DFT results

Crystal	Symmetry	Functional	Remark	Theoretical onset–gap separation (E_onset − E_gap) [eV]	Direct-transition absorption onset at α = 10 × 10⁴ cm⁻¹ [eV]	Direct absorption coefficient at 589 nm [per μm]	Theoretical maximum power conversion efficiency of a 0.5 μm thick solar cell from direct absorption [%]
Ba₂ScInSe₅	Cmc2₁, No. 36	r2SCAN+rVV10 shifted to the HSE06 gap	-	0.11	3.11	0.00	15.8
Ca₃CdS₄	P4/mmm, No. 123	r2SCAN shifted to the HSE06 gap	-	0.35	3.99	0.00	4.9
Tl₃LaNp₂S₆	C2/m, No. 12	r2SCAN+rVV10 shifted to the HSE06 gap	-	0.07	2.36	0.00	16.0
ZnTlSb	Pnma, No. 62	r2SCAN shifted to the HSE06 gap with spin–orbit coupling	-	0.40	0.85	86	0.2
HoAuO₃	P2₁/m, No. 11	r2SCAN shifted to the HSE06 gap	4f levels left out	0.42	3.61	0.00	4.7
KBaUS₄	I4mm, No. 107	r2SCAN+rVV10 shifted to the HSE06 gap	-	0.29	2.85	0.00	12.6